DFT results

orthorhombic CrOF (Cmcm); r2SCAN+U+rVV10; mean Cr Bader volume: 7.9 Å³; mean O Bader volume: 12.1 Å³; mean F Bader volume: 15.0 Å³
CdSbO2Cl (P21/m); r2SCAN; mean Cd Bader volume: 15.3 Å³; mean Sb Bader volume: 20.8 Å³; mean O Bader volume: 13.5 Å³; mean Cl Bader volume: 27.6 Å³
cubic K₂BiNpO₆ (Fm3̄m); r2SCAN; mean K Bader volume: 19.0 Å³; mean Bi Bader volume: 17.0 Å³; mean Np Bader volume: 13.1 Å³; mean O Bader volume: 15.7 Å³
orthorhombic ordered Cd₀.₅Zn₀.₅S (Pna2₁); r2SCAN; mean Cd Bader volume: 20.1 Å³; mean Zn Bader volume: 13.3 Å³; mean S Bader volume: 27.9 Å³
MnPd14Sn (P4/mmm); r2SCAN; mean Mn Bader volume: 10.9 Å³; mean Pd Bader volume: 15.5 Å³; mean Sn Bader volume: 14.6 Å³
Ti2S3 (P21/m); r2SCAN; mean Ti Bader volume: 9.3 Å³; mean S Bader volume: 23.6 Å³
tetragonal CaTaVIr₂ (I4̄m2); r2SCAN; mean Ca Bader volume: 13.4 Å³; mean Ta Bader volume: 15.7 Å³; mean V Bader volume: 11.6 Å³; mean Ir Bader volume: 28.2 Å³
tetragonal Sr₂CrPd₃As₄ (P4̄m2); r2SCAN; mean Sr Bader volume: 18.4 Å³; mean Cr Bader volume: 14.4 Å³; mean Pd Bader volume: 20.4 Å³; mean As Bader volume: 22.3 Å³
tetragonal TiRhIrGe (I4̄m2); r2SCAN; mean Ti Bader volume: 8.8 Å³; mean Rh Bader volume: 15.9 Å³; mean Ir Bader volume: 18.8 Å³; mean Ge Bader volume: 13.3 Å³
MgCu2Si2 (I4/mmm); r2SCAN; mean Mg Bader volume: 6.3 Å³; mean Cu Bader volume: 14.4 Å³; mean Si Bader volume: 19.6 Å³
CrSbSe (P213); r2SCAN; mean Cr Bader volume: 12.5 Å³; mean Sb Bader volume: 27.6 Å³; mean Se Bader volume: 25.5 Å³
CePS (Pnma); r2SCAN; mean Ce Bader volume: 19.4 Å³; mean P Bader volume: 22.1 Å³; mean S Bader volume: 25.5 Å³